Calculated properties

r²SCAN run on LaMnAsH (space group P4/nmm) finished: density = 6.26 g/cm³, energy above competing phases = 8 meV/atom, cohesive energy = 4.04 eV/atom, states at Fermi level = 0.20 per eV per atom
r2SCAN+rVV10 run on AcP (actinium phosphide) (space group Fm-3m) finished: density = 6.88 g/cm³, energy above competing phases = -246 meV/atom, cohesive energy = 5.44 eV/atom
r²SCAN run on CaFeIO6 (space group P312) finished: density = 4.59 g/cm³, cohesive energy = 4.26 eV/atom
r²SCAN run on NaY2CuS4 (space group R3m) finished: density = 3.80 g/cm³, energy above competing phases = 13 meV/atom, cohesive energy = 4.99 eV/atom
r²SCAN run on NaInSn2 (space group P212121) finished: density = 5.19 g/cm³, energy above competing phases = 2 meV/atom, cohesive energy = 2.71 eV/atom
r2SCAN+rVV10 run on Cr(BF4)F (space group C2/c) finished: density = 2.96 g/cm³, energy above competing phases = 33 meV/atom, cohesive energy = 4.98 eV/atom
r²SCAN run on Ba3Pb2Fe4O11 (space group I4/mmm) finished: density = 6.63 g/cm³, cohesive energy = 5.12 eV/atom
r2SCAN+rVV10 run on antifluorite lithium sulphide (space group Fm-3m) finished: density = 1.67 g/cm³, cohesive energy = 3.62 eV/atom [measured: density 1.63 g/cm³ (fluorite, X-ray), cohesive energy 247.9 kcal/mol]
r2SCAN+U+rVV10 run on NaCrO2 (sodium chromite) (space group I41/amd) finished: density = 4.54 g/cm³, energy above competing phases = 224 meV/atom
r²SCAN run on ZrMo2GaC2 (space group P63/mmc), without spin polarization finished: density = 8.00 g/cm³, cohesive energy = 6.27 eV/atom, states at Fermi level = 0.46 per eV per atom
r2SCAN+D4 run on IrSeI (space group F-43m) finished: density = 8.21 g/cm³
r²SCAN run on CrMnSn4 (space group P4/nbm) finished: density = 7.53 g/cm³, energy above competing phases = 98 meV/atom, cohesive energy = 3.21 eV/atom, states at Fermi level = 0.43 per eV per atom
r²SCAN run on La2O(CN2)2 (space group C2/c) finished: density = 4.96 g/cm³, energy above competing phases = -2 meV/atom, cohesive energy = 6.48 eV/atom
PBE run on GdHS (space group P-6m2) finished: density = 6.70 g/cm³, energy above competing phases = -116 meV/atom, cohesive energy = 4.55 eV/atom
PBEsol run on wurtzite zinc sulphide finished: density = 4.206 g/cm³, mean distance to the nearest neighbour = 2.319 Å, lattice constant a = 3.783 Å, lattice constant c = 6.208 Å, mean distance from the Zn site to its 4 nearest neighbours = 2.320 Å [measured: density 4.09 g/cm³ (wurtzite 2H, X-ray density), a = 3.819, c = 6.247 Å (wurtzite)]
r2SCAN+rVV10 run on Pb(OH)3 (space group R3) finished: density = 5.78 g/cm³, energy above competing phases = 40 meV/atom, cohesive energy = 3.72 eV/atom
r²SCAN run on NaBaPdH3 (space group P63/mmc) finished: density = 4.64 g/cm³, energy above competing phases = -8 meV/atom, cohesive energy = 2.88 eV/atom
r²SCAN run on Cr3Pt (space group Pm-3n) finished: density = 10.45 g/cm³, energy above competing phases = 93 meV/atom, cohesive energy = 4.18 eV/atom, states at Fermi level = 0.59 per eV per atom
r²SCAN run on TaVRe2 (space group Fm-3m) finished: density = 16.66 g/cm³, energy above competing phases = 62 meV/atom, cohesive energy = 7.34 eV/atom, states at Fermi level = 0.27 per eV per atom
r²SCAN run on KNaCrO4 (space group P-1), no spin finished: density = 2.56 g/cm³, cohesive energy = 4.47 eV/atom
PBE run on TiCoSi (space group Pnma) finished: density = 5.73 g/cm³, energy above competing phases = -73 meV/atom, cohesive energy = 5.77 eV/atom, states at Fermi level = 0.92 per eV per atom
r²SCAN run on ScBeGe (space group P63/mmc) finished: density = 4.50 g/cm³, cohesive energy = 4.55 eV/atom, states at Fermi level = 0.42 per eV per atom
r²SCAN run on Li2EuIrIn2 (space group Cmcm) finished: density = 6.87 g/cm³, energy above competing phases = 140 meV/atom, cohesive energy = 3.22 eV/atom, states at Fermi level = 0.58 per eV per atom
r²SCAN run on K2(ClO2)(ClO4) (space group P21/m) finished: density = 2.39 g/cm³, energy above competing phases = 163 meV/atom, cohesive energy = 2.88 eV/atom [measured: K2(ClO2)(ClO4) (monoclinic, P21/m): density 2.32 g/cm³]
r²SCAN run on Y3Au4In2 (space group Amm2) finished: density = 10.62 g/cm³, energy above competing phases = 17 meV/atom, cohesive energy = 4.30 eV/atom, states at Fermi level = 0.59 per eV per atom
r²SCAN run on Nb2MoO7 (space group I-4m2) finished: density = 4.83 g/cm³, cohesive energy = 6.40 eV/atom, states at Fermi level = 0.105 per eV per atom
r2SCAN+U run on PbMnSi2O6 (space group C2) finished: density = 5.12 g/cm³
PBE run on LiCo2 (space group Fd-3m) finished: density = 5.48 g/cm³, energy above competing phases = 167 meV/atom, cohesive energy = 3.72 eV/atom, states at Fermi level = 0.83 per eV per atom
r²SCAN run on W2Co5Al3 (space group R-3m) finished: density = 9.95 g/cm³, energy above competing phases = 44 meV/atom, cohesive energy = 5.31 eV/atom, states at Fermi level = 0.34 per eV per atom
PBE run on Li11Sn3 (space group Immm) finished: density = 2.90 g/cm³, cohesive energy = 2.20 eV/atom, states at Fermi level = 0.16 per eV per atom
r²SCAN run on CsRb2 (space group P63/mmc) finished: density = 1.61 g/cm³, energy above competing phases = 5 meV/atom, cohesive energy = 0.72 eV/atom, states at Fermi level = 0.97 per eV per atom
r²SCAN run on MgNiGe (space group Pnma) finished: density = 5.76 g/cm³, energy above competing phases = -10 meV/atom, cohesive energy = 3.78 eV/atom, states at Fermi level = 0.39 per eV per atom